r2SCAN+rVV10 predicts that NaCl(100) grown on monoclinic HfO2(111) has a work of separation of 0.517 J m⁻², a smallest cross-interface atomic separation of 2.21 Å and an interfacial dipole of -1.12 eV.

r2SCAN+rVV10 with dielectric-dependent hybrid r2SCAN band edges predicts that MgGeAs2(100) on top of MgSiAs2(100), coincidence cell 3 (remark: not checked against measurements) has a ΔEv (MgGeAs2 relative to MgSiAs2) of 0.24 eV and a ΔEc (MgGeAs2 relative to MgSiAs2) of -0.05 eV.

HSE06 predicts that rhombohedral HfTaP3O12 in R3c has a computed electronic band gap of 5.54 eV.

HSE06+D3 predicts that monoclinic Mn(O2)(OH)2·4H2O in C2/c has a net magnetization of 0.00 μB per atom.

r2SCAN+rVV10 with HSE06 band edges gives the S_i defect in orthorhombic Tb2BaS4 in Pnma (under the most favorable growth conditions for the defect) (remark: further charges may be stable) a formation energy with the Fermi level at midgap of 0.93 eV.

PBEsol gives cubic Zn9Se8 in Fm-3m a density of states N(E) averaged over approximately EF ± 0.4 eV of 0.196 states/eV per atom.

r2SCAN predicts that monoclinic Cu2LiNaO4 in Cm has an atomic volume of 11.2 Å^3/atom.

r2SCAN + SOC predicts that monoclinic Na3CrP2O8 in C2/m has a magnetic anisotropy constant K of 0.026 MJ/m³ and a magnetocrystalline anisotropy (MCA) of 0.025 meV per magnetic atom.